Calculated properties

| crystal | symmetry | method | unit cell volume (24 atoms) [Å³] |
|---|---|---|---|
| BiRbSn | No. 20 | r2SCANh | 951.6 |
| Al2In4N5P | No. 8 | PET-OMAD-S (machine-learned potential) | 360.4 |